Calculations on Si3C2Ge (#44) with DFT (PBE) yield a cell volume V of 160.7 Å³, a number of formula units Z of 2 and a volume per atom of 13.39 Å³.

Calculations on CoReV2 (#225) with DFT (r2SCAN) yield a cell volume V (Z = 4) of 207.7 Å³.

With PET-MAD-S 1.6 (machine-learned potential), we obtain for W3HfN4 (#12) a cell volume V of 167.7 Å³ and a number of atoms in the cell of 16.

Calculations on Ti6CuNi (P4/mmm) with PET-OMat-S (machine-learned potential) yield a cell volume V of 124.3 Å³, a number of atoms in the cell of 8 and a volume per atom of 15.54 Å³.

Calculations on AlIr6Mg5 (#71) with DFT (r2SCAN) yield a cell volume V of 347.6 Å³, a number of atoms in the cell of 24 and a volume per atom of 14.48 Å³.

With OFR2, we obtain for TiTaN2 (#26) a cell volume V of 99.13 Å³ and a number of atoms in the cell of 8.

With DFT (PBEsol), we obtain for LuBa2AsO6 (#225) a cell volume V of 533.7 Å³, a number of formula units Z of 4 and a volume per atom of 13.34 Å³.

With PET-MAD-S 1.6+D3(BJ) (machine-learned potential), we obtain for Pt2TiS2Se4 (#8) a cell volume V (18 atoms) of 370.7 Å³.